Simulation summary

compound, symmetry, functional, result
Cu3Si, C2/m, DFT (r2SCAN), unscreened Drude plasma frequency ħω_p 7.49 eV; lowest principal unscreened plasma frequency 6.97 eV; energy of the lowest-lying plasmon 17.91 eV; −Re(ε)/Im(ε) at a wavelength of 633 nm 0.48; total solar absorptance of an opaque surface 29 %; fraction of daylight transmitted by a 10-nm-thick film 23 %
Ca3IrAg, Fmmm, DFT (r2SCAN), unscreened Drude plasma frequency ħω_p 3.47 eV; lowest principal unscreened plasma frequency 2.93 eV; energy of the lowest-lying plasmon 9.20 eV; −Re(ε)/Im(ε) at a wavelength of 633 nm 0.47; total solar absorptance of an opaque surface 42 %; fraction of daylight transmitted by a 10-nm-thick film 40 %
Y3Pt4Al7, C2/m, DFT (r2SCAN), unscreened Drude plasma frequency ħω_p 3.66 eV; lowest principal unscreened plasma frequency 2.40 eV; energy of the lowest-lying plasmon 15.93 eV; −Re(ε)/Im(ε) at a wavelength of 633 nm 0.36; total solar absorptance of an opaque surface 37 %; fraction of daylight transmitted by a 10-nm-thick film 26 %
NbV2Sn, P4/mmm, DFT (r2SCAN), unscreened Drude plasma frequency ħω_p 3.24 eV; lowest principal unscreened plasma frequency 3.15 eV; energy of the lowest-lying plasmon 18.44 eV; total solar absorptance of an opaque surface 44 %; fraction of daylight transmitted by a 10-nm-thick film 16 %; spectral extent of optical hyperbolicity 0.00 eV
YPdZn, Pnma, DFT (r2SCAN), unscreened Drude plasma frequency ħω_p 4.10 eV; lowest principal unscreened plasma frequency 2.69 eV; energy of the lowest-lying plasmon 12.60 eV; −Re(ε)/Im(ε) at a wavelength of 633 nm 0.49; total solar absorptance of an opaque surface 38 %; fraction of daylight transmitted by a 10-nm-thick film 33 %
MgRhGe, Pnma, DFT (r2SCAN), unscreened Drude plasma frequency ħω_p 4.31 eV; lowest principal unscreened plasma frequency 3.34 eV; energy of the lowest-lying plasmon 17.71 eV; −Re(ε)/Im(ε) at a wavelength of 633 nm 0.27; total solar absorptance of an opaque surface 44 %; fraction of daylight transmitted by a 10-nm-thick film 31 %
V2Ir5Pt, Amm2, DFT (r2SCAN), unscreened Drude plasma frequency ħω_p 4.24 eV; lowest principal unscreened plasma frequency 4.07 eV; total solar absorptance of an opaque surface 35 %; fraction of daylight transmitted by a 10-nm-thick film 7 %; spectral extent of optical hyperbolicity 0.00 eV; mean imaginary dielectric constant ε₂ due to interband transitions at wavelengths of 800 to 2500 nm 48
ScRhAuZn, F-43m, DFT (r2SCAN), unscreened Drude plasma frequency ħω_p 6.47 eV; energy of the lowest-lying plasmon 12.28 eV; −Re(ε)/Im(ε) at a wavelength of 633 nm 0.44; total solar absorptance of an opaque surface 36 %; fraction of daylight transmitted by a 10-nm-thick film 43 %; mean imaginary dielectric constant ε₂ due to interband transitions at wavelengths of 800 to 2500 nm 19